Within r2SCAN+rVV10, TiSi₂(010) [Cmcm] deposited on monoclinic Bi₂In₄S₉(100) (remark: this method failed a lab check: work of separation) is found to have an interface separation energy of 1.22 J/m2.
cubic SrSe(100) deposited on cubic AlSb(100) was studied in r2SCAN+rVV10, where its interface separation energy equals 0.715 J/m2, its shortest nearest-neighbor distance across the interface equals 2.53 Å and its interface dipole Δ equals -2.11 eV.
Within r2SCAN+rVV10, orthorhombic ZrO₂(110) deposited on monoclinic Lu₂WO₆(001) is found to have an interface separation energy of 3.56 J/m2, a shortest nearest-neighbor distance across the interface of 1.90 Å and an interface dipole Δ of -0.14 eV.
Fm-3m NiSi2(110) on I-42d AgAlTe2(101) was studied in r2SCAN+rVV10 (remark: this method failed a lab check: work of separation), where its interface separation energy equals 0.911 J/m2.
Within r2SCAN+rVV10, P4/mmm TaRu(101) on P-4m2 CdZnTe2(112) [zincblende (110)] (remark: this method failed a lab check: work of separation) is found to have an interface separation energy of 1.70 J/m2.
Within r2SCAN+rVV10, F-43m AlAs(110) on Fm-3m HoN(100) is found to have an interface separation energy of 0.89 J/m2, a shortest nearest-neighbor distance across the interface of 1.93 Å and an interface dipole Δ of 2.12 eV.
cubic Ag(110) deposited on orthorhombic Ti₆Ge₅(011) was studied in r2SCAN+rVV10, where its interface separation energy equals 2.36 J/m2, its shortest nearest-neighbor distance across the interface equals 2.60 Å and its contact potential difference Φ(film) − Φ(substrate) equals 0.391 eV.
tetragonal MgAs₄(100) deposited on tetragonal AgAlS₂(110) was studied in r2SCAN+rVV10, where its interface separation energy equals 0.670 J/m2, its shortest nearest-neighbor distance across the interface equals 2.36 Å and its interface dipole Δ equals -0.499 eV.